HSE predicts that Ti3As4 (Pnma, no. 62) has a volume of the conventional unit cell of 505.4 Å³ and a number of atoms in the cell of 28.